crystal & space group & functional & remark & result \\
\hline
MoWNi$_4$Si$_6$ & Pm & GGA-PBEsol & - & volume of the unit cell 152.1 Å³; number of formula units Z 1 \\
InMnVCl$_6$ & P312 & mBEEF & - & unit cell volume (9 atoms) 240.5 Å³ \\
Cd$_3$BeSe$_3$Te & P3m1 & GGA-PBEsol & - & cell volume 213.4 Å³; number of formula units Z 1 \\
SnGe7 & Pmm2 & LDA & - & cell volume V 377.6 Å³; number of atoms in the cell 16 \\
L10 NiPt & - & CHGNet 0.3.0 (machine-learned potential) & - & cell volume (Z = 1) 26.68 Å³ \\
Si$_2$GeSn & Pmm2 & HSE & - & conventional cell volume 192.0 Å³; number of formula units Z 2 \\
Sc$_4$NiIn$_3$ & P4/mmm & r²SCAN & - & unit cell volume 165.2 Å³; number of formula units Z 1 \\
Cs$_3$KCu$_3$Ag & Pmm2 & HSEsol+SOC & doubtful: it relaxed to a cell whose proportions differ from the given one's by over 8% & unit-cell volume 304.8 Å³; number of formula units Z 1 \\
ReTiMo$_2$Te$_8$ & Pmm2 & r2SCAN+rVV10 & - & volume of the conventional unit cell (12 atoms) 310.5 Å³; volume per atom 25.88 Å³ \\
ordered Mo$_{0.5}$W$_{0.5}$Se$_{1.5}$Te$_{0.5}$ & P3m1 & rVV10 & - & unit-cell volume 135.5 Å³; number of atoms in the cell 6 \\
Ge$_{10}$SiC & Cm & GGA-PBEsol & - & volume of the conventional unit cell 490.8 Å³; number of atoms in the cell 24 \\
TiSbTe$_4$ & P4/mcc & r2SCAN+rVV10 & - & unit cell volume 342.1 Å³; number of formula units Z 2; volume per atom 28.51 Å³ \\